{"formula": "HfFeCo₂B", "sg": "P4/mmm, tetragonal", "xc": "r2SCAN meta-GGA", "N(EF) including spin-orbit coupling [per eV per atom]": 0.44, "cohesive energy per atom with spin-orbit coupling (SOC) [eV atom⁻¹]": 5.45}